{"compound": "BaMgF₄(010) (Cmc2₁)/CuAlTe₂(110) (I-42d)", "method": "r2SCAN+rVV10", "work of separation [J/m²]": 0.63, "shortest distance across [Å]": 1.82, "interface dipole [eV]": -1.48}
{"compound": "CuAu-I ordered In₀.₅Ga₀.₅As(100) slab", "space_group": "P-4m2, tetragonal", "system": "terminated by InAs over GaAs, from the bulk band edges", "method": "r2SCAN+rVV10", "surface electron affinity [eV]": 4.56}
{"compound": "Ru₄CoNi₃", "space_group": "Imm2, orthorhombic", "system": "at a pressure of 5 GPa", "method": "DFT (r2SCAN)", "volume [Å³/atom]": 12.0}
{"compound": "HfNbMn2", "space_group": "P4/mmm", "method": "DFT (r2SCAN)", "permittivity at 633 nm (ε1)": 8.8, "permittivity at 633 nm (ε2)": 40}
{"compound": "Sr₂BeSb₂", "space_group": "Cmc2₁, orthorhombic", "method": "rMS-RPBEl", "volume [Å³/atom]": 33.1}
{"compound": "R-3m NaInSe2(11-20) on C2/m MgV2O6(001)", "method": "r2SCAN+rVV10 with HSE06 band edges", "valence offset (film less substrate) [eV]": 1.98, "conduction offset (film less substrate) [eV]": -0.22}
{"compound": "Ti5CN4", "space_group": "R-3m", "method": "DFT (r2SCAN)", "magnetic moment [μB/atom]": 0.00}
{"compound": "IrSbP(100) slab", "space_group": "P2₁/c, monoclinic", "system": "terminated by Sb over Ir", "method": "DFT (r2SCAN)", "tensile surface stress averaged over directions [N/m]": 1.6}
{"compound": "BiI3", "space_group": "P-31m", "system": "Zr on Bi's site", "method": "r2SCAN+rVV10 with HSE06 band edges", "zero phonon line (hole capture at charge 0) [eV]": 1.92, "relaxation energy (hole capture at charge 0) [eV]": 0.27, "mean phonon energy (hole capture at charge 0) [meV]": 14, "lower bound on the Huang Rhys factor (hole capture at charge 0)": 19.0, "classical barrier to nonradiative capture (hole capture at charge 0) [eV]": 2.48, "emission peak if radiative (hole capture at charge 0) [eV]": 1.65}
{"compound": "Cs3UI6", "space_group": "P42/m", "method": "r2SCAN+U", "electrons per atom (filled shells, Cs 5p)": 6.0, "band centre from the valence band top (filled shells, Cs 5p) [eV]": -8.82, "electrons per atom (filled shells, U 6d)": 1.9, "electrons per atom (filled shells, U 5f)": 3.2, "band centre from the valence band top (filled shells, U 5f) [eV]": -0.10, "electrons per atom (filled shells, I 5p)": 5.5}
{"compound": "MgIn₁₀O₁₆", "space_group": "R3m, rhombohedral", "method": "DFT (r2SCAN)", "lattice thermal conductivity in its best direction at 300 K by the Boltzmann equation in r2SCAN [W/(m K)]": 7.93}
{"compound": "Sb(TeO3)Cl", "space_group": "Pnma", "method": "r2SCAN+rVV10", "elastic constant (C44) [GPa]": 3.6, "elastic constant (C55) [GPa]": 29.8, "elastic constant (C66) [GPa]": 11.6}